DFT results

Compound & Space group & Case & Functional & Remark & Energy difference E − E(FM start) [meV per Fe atom] \\
\hline
Fe5Ga & C2/m & no spin & HSE06 & doubtful: it includes the strain energy of another functional's geometry & 1935 \\